Simulation summary

| Crystal | Space group | Functional | Result |
|---|---|---|---|
| MgPbAsO4F | #15 | r²SCAN | cell volume (32 atoms) 424.7 Å³ |
| Ge | #194 | GGA-PBEsol | cell volume (4 atoms) 73.87 Å³ |
| NbW2MoSe8 | P-6m2 | PBE+D3(BJ) | cell volume (Z = 1) 241.6 Å³ |
| InIr2La6 | #12 | r²SCAN | cell volume 538.9 Å³; number of atoms in the cell 18 |